{"formula": "C10H21NO7", "sg": "P21", "xc": "r²SCAN+rVV10", "distance to the next valence band [eV]": 0.00}
{"formula": "AlGaAs (50% Al)–Al0.5625Ga0.4375As0.625P0.375 heterointerface, (110) orientation, at the in-plane lattice constant of GaAs", "xc": "HSE06 + SOC", "electron barrier from the first layer into the second [eV]": -0.134, "hole barrier from the first layer into the second [eV]": 0.163, "calculated first layer's gap [eV]": 1.943, "calculated second layer's gap [eV]": 1.971}
{"formula": "Y2In2GaN5", "sg": "R-3m", "case": "-2.25% biaxial strain in the (10-10) plane", "xc": "DFT-HSE06", "calculated band gap [eV]": 2.50}
{"formula": "Sr6Pd2PtN", "sg": "P2_1/c", "xc": "DFT-r2SCAN", "formation energy [eV per atom]": -0.57}
{"formula": "CsBiS2", "sg": "R3m", "xc": "DFT-HSE06", "calculated smallest direct gap [eV]": 2.264, "hole mass (harmonic mean over directions) [m_e]": 1.524, "shear modulus (Hill average) [GPa]": 20.75, "Young's modulus (Hill average) [GPa]": 52.88, "elastic constant C11 [GPa]": 67.57, "elastic constant C12 [GPa]": 24.68, "experiment": "CsBiS2 (β, CsSbS2 type, P21/c): band gap = 1.43 eV"}
{"formula": "a-Si0.6Al0.4OxNy (N/(N+O) = 0.31)", "xc": "r²SCAN+rVV10", "remark": "a learned potential made the glass", "harmonic heat capacity (100 K) [J/(g K)]": 0.216, "harmonic heat capacity (150 K) [J/(g K)]": 0.377, "harmonic heat capacity (200 K) [J/(g K)]": 0.519, "harmonic heat capacity (250 K) [J/(g K)]": 0.639, "harmonic heat capacity (300 K) [J/(g K)]": 0.739, "harmonic heat capacity (400 K) [J/(g K)]": 0.886}
{"formula": "LaAg3F6", "sg": "P2_1/c", "xc": "DFT-r2SCAN", "energy above hull [meV/atom]": 98, "cohesive energy [eV/atom]": 4.18, "density [g/cm³]": 6.42}
{"formula": "NaIrSeS", "sg": "Cm", "xc": "RPA@r²SCAN", "energy of mixing from NaIrS2 and NaIrSe2 in the R-3m structure [meV/atom]": 18.35}
{"formula": "CsK2TiBr6", "sg": "P1", "xc": "r²SCAN+U+rVV10", "calculated least direct gap [eV]": 1.81}
{"formula": "Sc6RuRh", "sg": "I4/mmm", "xc": "DFT-r2SCAN", "field gradient Vzz (Ru) [×10²¹ V/m²]": 0.34, "field gradient's asymmetry (Ru)": 0.00, "quadrupole coupling size (Ru) [MHz]": 3.82, "highest NQR line (Ru) [MHz]": 1.15, "field gradient Vzz (Rh) [×10²¹ V/m²]": 3.40, "field gradient's asymmetry (Rh)": 0.00}
{"formula": "Cu2CdGeSeS3", "sg": "Cm", "xc": "DFT-r2SCAN", "formation energy [eV per atom]": -0.49}
{"formula": "ZrAgZn", "sg": "P6_3/mmc", "xc": "DFT-r2SCAN", "bulk modulus [GPa]": 111}
{"formula": "K2NiBr6", "sg": "Fm-3m", "xc": "r²SCAN+U+rVV10", "states at the Fermi level [per eV per atom]": 0.50}
{"formula": "LaYAl2", "sg": "P4/mmm", "case": "Pb substituting for Al, 1 in 16", "xc": "r²SCAN+SOC", "substitution energy [eV]": -0.26}
{"formula": "ZnV2O4", "sg": "P1", "xc": "r²SCAN+U", "elastic constant (C24) [GPa]": -13.1, "elastic constant (C25) [GPa]": 0.4, "elastic constant (C26) [GPa]": 4.2, "elastic constant (C34) [GPa]": -2.0, "elastic constant (C35) [GPa]": -1.5, "elastic constant (C36) [GPa]": -3.9}
{"formula": "Zr2CoZn", "sg": "P4/mmm", "xc": "DFT-r2SCAN", "interband ε2 (0.5 eV)": 32, "interband ε2 (0.75 eV)": 52, "interband ε2 (1 eV)": 39, "interband ε2 (1.25 eV)": 22, "interband ε2 (1.5 eV)": 20, "interband ε2 (2 eV)": 22}
{"formula": "Sr3PbTe4", "sg": "Pmmm", "xc": "r²SCAN + SOC", "r2SCAN gap with the coupling [eV]": 1.51}
{"formula": "SnGe3O8", "sg": "Immm", "xc": "DFT-PBEsol", "remark": "without LO-TO splitting", "highest zone-center phonon frequency [cm⁻¹]": 819}
{"formula": "Nb2PtCu", "sg": "P4/mmm", "xc": "DFT-r2SCAN", "nearest neighbours (Nb–Nb) [Å]": 2.77, "nearest neighbours (Pt–Cu) [Å]": 2.77}
{"formula": "CsKHgF6", "sg": "P3m1", "xc": "r²SCAN+rVV10", "remark": "doubtful: the average over energy may be far from the value at the Fermi level itself, and can even change the other way", "density of states within about 0.2 eV of the Fermi level [states/eV per atom]": 1.010}
{"formula": "La2Rh3IrGa4", "sg": "P-4m2", "xc": "DFT-r2SCAN", "interband ε2 (3 eV)": 12, "interband ε2 (5 eV)": 6.3}
{"formula": "Ca8As5P", "sg": "I-4", "xc": "r²SCAN+rVV10", "calculated band gap [eV]": 0.00}
{"formula": "Mg5Ni2Ga12", "sg": "Cmmm", "xc": "DFT-r2SCAN", "resistivity times mean free path along worst axis [×10⁻¹⁶ Ω m²]": 18.9}
{"formula": "BaCaMgSe3", "sg": "Cmcm", "xc": "DFT-HSE06", "calculated band gap [eV]": 2.82}
{"formula": "Sr2Ir2GaSi", "sg": "P4mm", "xc": "DFT-r2SCAN", "formation energy [eV per atom]": -0.71}
{"formula": "calcium thioaluminate", "sg": "Cccm", "xc": "r²SCAN shifted to the HSE06 gap", "refractive index at long wavelengths": 2.13, "electronic permittivity": 4.55, "refractive index at 589 nm": 2.20, "birefringence at long wavelengths": 0.065, "birefringence at 589 nm": 0.071, "Abbe number": 26}
{"formula": "KNaMg2Ge4O10F2", "sg": "C2/m", "xc": "DFT-r2SCAN", "calculated band gap [eV]": 4.20}
{"formula": "YHgCd2", "sg": "Cmcm", "xc": "DFT-r2SCAN", "calculated band gap [eV]": 0.00}
{"formula": "BaGa2As2", "sg": "P2_1/c", "xc": "DFT-HSE06", "calculated least direct gap [eV]": 1.83, "density [g/cm³]": 5.44, "energy above competing phases [meV/atom]": -24, "experiment": "BaGa2As2 (phase not stated): density = 5.53 g/cm³ (200 K, calculated from X-ray cell)"}
{"formula": "Hf2Ti5In5", "sg": "C2/m", "xc": "DFT-r2SCAN", "states at the Fermi level [per eV per atom]": 0.50}
{"formula": "KAg2MnCl6", "sg": "P1", "xc": "r²SCAN+U+rVV10", "resistivity times mean free path along worst axis [×10⁻¹⁶ Ω m²]": 225, "spin polarisation of current [%]": 96}
{"formula": "Zr7Co2Au2", "sg": "Imm2", "xc": "DFT-r2SCAN", "width of hyperbolic range [eV]": 0.00, "mean interband ε2 from 800 to 2500 nm": 48}